{"formula": "Mg2Si2AsP3", "sg": "C2", "case": "(100) surface, ending in half a plane of P over MgSi", "xc": "DFT (r2SCAN)", "calculated gap at face [eV]": 0.32}
{"formula": "Sc2Co3Si", "sg": "R-3m", "xc": "DFT (r2SCAN)", "interband ε2 (0.5 eV)": 82, "interband ε2 (0.75 eV)": 57, "interband ε2 (1 eV)": 38, "interband ε2 (1.25 eV)": 33, "interband ε2 (1.5 eV)": 29, "interband ε2 (2 eV)": 19}
{"formula": "Li8Mn2Fe2O11", "sg": "P1, #1", "xc": "hybrid DFT (HSE06)", "calculated least direct gap [eV]": 2.59}
{"formula": "TiVRuAl", "sg": "F-43m, #216", "xc": "DFT (r2SCAN)", "interband ε2 (3 eV)": 29, "interband ε2 (5 eV)": 8.5}
{"formula": "GaZrSbO6", "sg": "P42nm", "xc": "DFT (r2SCAN)", "mean longitudinal polar phonon [meV]": 76}
{"formula": "Ti5AlSn2", "sg": "I4/mcm, #140", "xc": "DFT (r2SCAN)", "states at the Fermi level per eV per atom of its element (Ti 3d)": 1.17, "states at the Fermi level per eV per atom of its element (Al 3p)": 0.20, "states at the Fermi level per eV per atom of its element (Sn 5s)": 0.016, "states at the Fermi level per eV per atom of its element (Sn 5p)": 0.15}
{"formula": "Y3Pd4In2", "sg": "C2/m, #12", "xc": "DFT (r2SCAN)", "elastic constant (C44) [GPa]": 38.9, "elastic constant (C55) [GPa]": 31.2, "elastic constant (C66) [GPa]": 37.6, "elastic constant (C15) [GPa]": 3.8, "elastic constant (C25) [GPa]": 11.5, "elastic constant (C35) [GPa]": 7.3}
{"formula": "YHfCu2Ga2", "sg": "P-6m2, #187", "xc": "DFT (r2SCAN)", "sizes of spin moments (with spin-orbit coupling, Y) [μB]": 0.16, "net spin moment (with spin-orbit coupling) [μB per formula unit]": 0.77}
{"formula": "Ag2CdSnSe2S2", "sg": "Fmm2, #42", "xc": "r²SCAN + spin-orbit coupling", "remark": "The undoped crystal's own electrons and holes change the coefficient by 10 μV/K or more up to 10¹⁹ per cm³ at 600 K and up to 10²⁰ at 900 K, and the second set's often at heavier doping and lower temperature too. Those values, of which some even have their sign reversed, hang on the gap, and on giving electrons and holes the same relaxation time. r2SCAN usually makes a gap too narrow. HSE06 gives these bands a gap of 0.91 eV", "undoped Seebeck coefficient (a, 300 K) [μV/K]": -153, "undoped Seebeck coefficient (a, 600 K) [μV/K]": -68, "undoped Seebeck coefficient (a, 900 K) [μV/K]": -30, "undoped Seebeck coefficient (b, 300 K) [μV/K]": -590, "undoped Seebeck coefficient (b, 600 K) [μV/K]": -305, "undoped Seebeck coefficient (b, 900 K) [μV/K]": -212}
{"formula": "Sr10Nb5O14N5", "sg": "C2/m, #12", "xc": "hybrid DFT (HSE06)", "calculated band gap [eV]": 0.00}
{"formula": "rocksalt ThN", "measured": "density = 11.909 g/cm³ (NaCl-type, 298 K, X-ray density), bulk modulus = 175 GPa (298 K)", "xc": "DFT (r2SCAN)", "shear modulus [GPa]": 91.5, "Young's modulus [GPa]": 236, "Poisson ratio": 0.29, "density [g/cm³]": 11.8, "hydrostatic bulk modulus [GPa]": 187, "universal anisotropy index": 0.18}
{"formula": "Sc2Mg2Ag2AuIn", "sg": "P-4m2, #115", "xc": "DFT (r2SCAN)", "electrons per atom (filled shells, Sc 3d)": 2.0, "band centre from the Fermi level (filled shells, Sc 3d) [eV]": -1.82, "electrons per atom (filled shells, Ag 4d)": 9.8, "band centre from the Fermi level (filled shells, Ag 4d) [eV]": -5.25, "electrons per atom (filled shells, Au 5d)": 9.7, "band centre from the Fermi level (filled shells, Au 5d) [eV]": -5.02}
{"formula": "YBi2SbTe6", "sg": "C2/m, #12", "xc": "r²SCAN+rVV10", "formation energy [eV/atom]": -0.55}
{"formula": "Ca2MgMoO6", "sg": "P2_1/c, #14", "case": "T/K = 300", "xc": "DFT (r2SCAN)", "frequency below which heat is carried (50%) [cm-1]": 78, "frequency below which heat is carried (90%) [cm-1]": 212}
{"formula": "Sr3Pd3Si", "sg": "C2/m, #12", "xc": "DFT (r2SCAN)", "field gradient Vzz (Si) [×10²¹ V/m²]": 1.92, "field gradient's asymmetry (Si)": 0.81}
{"formula": "HfTa4Nb", "sg": "P-3m1", "xc": "DFT (r2SCAN)", "formation energy [eV/atom]": 0.08}
{"formula": "Y2Ni2CGe2", "sg": "C2/m, #12", "xc": "MACE-MPA-0 (machine-learned potential)", "volume [Å³/atom]": 16.3}
{"formula": "CsGd2Ag3Se5", "sg": "Cmcm, #63", "xc": "r²SCAN+rVV10", "elastic constant (C44) [GPa]": 23.6, "elastic constant (C55) [GPa]": 22.5, "elastic constant (C66) [GPa]": 17.0}
{"formula": "Ni5GaP", "sg": "P4/mmm, #123", "case": "(100) plane strained biaxially by +0.8%", "xc": "hybrid DFT (HSE06)", "calculated band gap [eV]": 0.00}
{"formula": "ScF3 (110)/SnO2 (110) heterostructure, coincidence cell 2", "xc": "r²SCAN+rVV10 with HSE06 band edges", "valence offset (film less substrate) [eV]": -2.97, "conduction offset (film less substrate) [eV]": 2.97}
{"formula": "MgIrTlH6", "sg": "P312, #149", "xc": "r²SCAN shifted to the HSE06 gap + spin-orbit coupling", "refractive index at long wavelengths": 2.24, "electronic permittivity": 5.02, "refractive index at 589 nm": 2.36, "birefringence at long wavelengths": 0.168, "birefringence at 589 nm": 0.207, "onset of direct absorption at 1 per μm [eV]": 3.46}
{"formula": "Ta3AuC2", "sg": "P-3m1, #164", "xc": "DFT (PBEsol)", "density [g/cm³]": 15.81, "energy above competing phases [meV/atom]": 11, "states at Fermi level [per eV per atom]": 0.30}
{"formula": "Zr4Pt4SiGe3", "sg": "Pm", "xc": "DFT (PBEsol)", "elastic Debye temperature [K]": 374.4}
{"formula": "AgBiMgTe3", "sg": "P2_1/m, #11", "xc": "r²SCAN+rVV10", "states at the Fermi level [per eV per atom]": 0.011}